A15 Mo3Si in Pm-3n was studied in PET-MAD-S 1.6 (machine-learned potential), where its unit cell volume equals 117.2 Å³, its number of atoms in the cell equals 8 and its volume per atom equals 14.65 Å³.